Computed values

Calculations on V2Ru3Ir3 [R-3m] (1 + 1 superlattice) with DFT-PBEsol yield a ΔE_f of -0.32 eV/atom.
With AM05, we obtain for AgCu [P4/mmm] a ΔE_f of 0.10 eV/atom.